Computed values

1. ZnBeSe2 in No. 156: r2SCAN shifted to the HSE06 gap refractive index at 589 nm (across c) 2.48, refractive index at 589 nm (along c) 2.54